First-principles data

NiRh4Ga5 [P4/mmm] / DFT (r2SCAN) / E_hull: 18 meV/atom / cohesive energy per atom: 4.71 eV/atom / density of states at the Fermi level: 0.41 per eV per atom / band-structure Sommerfeld coefficient γ_band: 9.6 mJ/(mol K²) / density ρ: 10.28 g/cm³
Nb3NiAl2N [Fd-3m] / DFT (r2SCAN) / E_hull: 0.0 meV/atom / cohesive energy per atom: 5.96 eV/atom / density of states at the Fermi level: 0.48 per eV per atom / band-structure Sommerfeld coefficient γ_band: 7.98 mJ/(mol K²) / density ρ: 6.99 g/cm³
orthorhombic Au5PdMn2 [No. 55] / DFT (r2SCAN) / E_hull: 25 meV/atom / cohesive energy per atom: 3.72 eV/atom / density of states at the Fermi level: 0.42 per eV per atom / band-structure Sommerfeld coefficient γ_band: 7.84 mJ/(mol K²) / density ρ: 14.99 g/cm³ / ΔH_f (incl. SOC): -0.279 eV/atom
hexagonal Ni3Hf7 [No. 186] / DFT (r2SCAN) / E_hull: 18 meV/atom / cohesive energy per atom: 6.13 eV/atom / density of states at the Fermi level: 0.97 per eV per atom / band-structure Sommerfeld coefficient γ_band: 22.8 mJ/(mol K²) / density ρ: 12.52 g/cm³ / ΔH_f (incl. SOC): -0.290 eV/atom